Simulation summary

1. palladium diselenide (Pnnm, orthorhombic): MS0 unit cell volume (6 atoms) 122.6 Å³
2. PbGe3O8 (P2/m, monoclinic): PET-MAD-S 1.6 (machine-learned potential) volume of the conventional unit cell (Z = 1) 125.3 Å³